Simulation summary

Crystal  Symmetry  Theory  Result
monoclinic Li4ZnMnO6  C2  r2SCAN+U  electron mass (at 2° from a) 2.7 m_e; electron mass (along b) 2.8 m_e; electron mass (at 2° from the normal to the ab plane) 17 m_e
RbZnPS4  P21/m  r2SCAN+rVV10  electron mass (along b) 0.74 m_e; electron mass (at 2° from [101]) 1.0 m_e; electron mass (at 22° from [10−1]) 11 m_e
monoclinic RbAuBr3  C2/m  r2SCAN+rVV10  electron mass (along c) 0.085 m_e; electron mass (along b) 0.24 m_e
rhombohedral ScInF6  R-3  r2SCAN  electron mass (in the ab plane) 0.74 m_e; electron mass (along c) 0.70 m_e
NaErMgCl6  P-31c  r2SCAN+rVV10  electron mass (in the ab plane) 1.8 m_e; electron mass (along c) 18 m_e
rhombohedral Na3VO3Se  R3c  r2SCAN  electron mass (in the ab plane) 11 m_e; electron mass (along c) 5.6 m_e
monoclinic Cs3CeAc2Te6  C2/m  r2SCAN+rVV10  electron mass (along a) 22 m_e; electron mass (along b) 22 m_e
Tl3Pr2NdTe6  C2/m  r2SCAN+rVV10  electron mass (along a) 0.40 m_e; electron mass (along b) 0.40 m_e; electron mass (normal to the ab plane) 3.0 m_e
monoclinic K6HBr5  C2/m  r2SCAN+rVV10  electron mass (at 5° from [101]) 0.97 m_e; electron mass (at 5° from [10−1]) 1.1 m_e; electron mass (along b) 1.2 m_e
tetragonal BeGeP2  I-42d  r2SCAN  electron mass (in the ab plane) 0.34 m_e; electron mass (along c) 0.65 m_e
orthorhombic BaSe3 (barium triselenide)  Cmcm  r2SCAN+rVV10  electron mass (along c) 0.15 m_e; electron mass (along a) 0.31 m_e; electron mass (along b) 0.40 m_e
tetragonal Mg15ZnO16  P4/mmm  r2SCAN  electron mass (in the ab plane) 0.38 m_e; electron mass (along c) 0.39 m_e
trigonal Li2ZrBr6  P-31m  r2SCAN+rVV10  electron mass (in the ab plane) 2.8 m_e; electron mass (along c) 10 m_e
orthorhombic SrAu2SiS4  I222  r2SCAN+rVV10  electron mass (along a) 0.27 m_e; electron mass (along b) 0.30 m_e; electron mass (along c) 0.41 m_e
MgZnS2  R3m  r2SCAN  electron mass (in the ab plane) 0.21 m_e; electron mass (along c) 0.29 m_e
triclinic C26H34N4O6S2  P-1  r2SCAN+rVV10  electron mass (at 19° from the normal to the ac plane) 5.5 m_e; electron mass (at 23° from [1−11]) 16 m_e; electron mass (at 15° from [10−1]) 22 m_e
C7H14Cl2N4O2Zn  P-1  r2SCAN+rVV10  electron mass (along c) 6.6 m_e; electron mass (at 6° from a) 12 m_e; electron mass (at 5° from the normal to the ac plane) 28 m_e
rhombohedral TiTa3O6  R-3  r2SCAN+U  electron mass (in the ab plane) 4.5 m_e; electron mass (along c) 5.2 m_e
tetragonal ZnGa2Po4  P-42m  r2SCAN+rVV10  electron mass (in the ab plane) 0.047 m_e; electron mass (along c) 0.062 m_e
monoclinic C7H2BrCl2N  P21/c  r2SCAN+rVV10  electron mass (at 12° from the normal to the ab plane) 3.9 m_e; electron mass (at 12° from a) 9.8 m_e; electron mass (along b) 37 m_e
monoclinic RbLiZnBr4  P21/m  r2SCAN+rVV10  electron mass (along b) 0.38 m_e; electron mass (at 2° from [101]) 0.39 m_e; electron mass (at 21° from a) 0.46 m_e
monoclinic Rb2NaFeO4  C2  r2SCAN+U  electron mass (at 15° from a) 13 m_e; electron mass (at 15° from the normal to the ab plane) 28 m_e; electron mass (along b) 28 m_e
tetragonal Ba8Sb4OF2  I4/mmm  r2SCAN+rVV10  electron mass (in the ab plane) 0.40 m_e
Ca3SbP  Cmcm  r2SCAN+rVV10  electron mass (along b) 0.54 m_e; electron mass (along c) 0.55 m_e; electron mass (along a) 0.64 m_e
rhombohedral CsYZn2Cl8  R-3  r2SCAN+rVV10  electron mass (in the ab plane) 1.4 m_e; electron mass (along c) 42 m_e
monoclinic Ga2Se2S  Cc  r2SCAN  electron mass (at 4° from the normal to the ab plane) 0.18 m_e; electron mass (at 4° from a) 0.26 m_e; electron mass (along b) 0.31 m_e
tetragonal CsNaU2O7  P4/mmm  r2SCAN  electron mass (in the ab plane) 19 m_e
monoclinic AgTeBr  P21/m  r2SCAN+rVV10  electron mass (along b) 0.14 m_e; electron mass (at 13° from c) 0.23 m_e; electron mass (at 13° from the normal to the bc plane) 1.6 m_e
orthorhombic Pb2IF3  Cmcm  r2SCAN  electron mass (along a) 0.42 m_e; electron mass (along c) 0.43 m_e; electron mass (along b) 0.59 m_e
monoclinic Na3FeRh2O6  C2/m  r2SCAN+U  electron mass (along a) 27 m_e; electron mass (along b) 27 m_e
Ca4SmO(BO3)3  Cm  r2SCAN  electron mass (at 4° from c) 0.47 m_e; electron mass (along b) 0.76 m_e; electron mass (at 4° from the normal to the bc plane) 1.6 m_e
ZnPbP14  Pnma  r2SCAN  electron mass (along b) 0.55 m_e; electron mass (along c) 1.4 m_e; electron mass (along a) 3.2 m_e